Simulation summary

* orthorhombic Sr2OTe (space group Cmcm): DFT-PBEsol volume of the conventional unit cell (16 atoms) 440.8 Å³
* cubic CuTlIn (space group F-43m): DFT-PBEsol volume of the conventional unit cell (12 atoms) 259.2 Å³, volume per atom 21.60 Å³
* trigonal LaYCN2O2 (space group P3m1): mBEEF volume of the conventional unit cell 107.1 Å³, number of atoms in the cell 7, volume per atom 15.30 Å³
* orthorhombic NaBF4: DFT-PBEsol volume of the conventional unit cell 291.9 Å³, number of formula units Z 4, volume per atom 12.16 Å³
* HfPd6Cd (space group P4/mmm): DFT-PBEsol volume of the conventional unit cell 124.1 Å³, number of atoms in the cell 8
* monoclinic Rb2TlInO4 (space group P2/m): DFT-r2SCAN volume of the conventional unit cell 129.3 Å³, number of formula units Z 1
* trigonal Cu2CoAlO4 (space group P-3m1): CHGNet 0.3.0 (machine-learned potential) volume of the conventional unit cell 81.88 Å³, number of formula units Z 1
* tetragonal BaCuAlSi2 (space group I-4m2): PET-OMat-S (machine-learned potential) volume of the conventional unit cell 200.5 Å³, number of atoms in the cell 10